Calculated properties

r²SCAN gives the (10-11) face of BaGe2LaZn2 in P-3m1 (outermost layer a half-occupied layer of La, subsurface Zn) a surface energy γ of 0.9 J m⁻².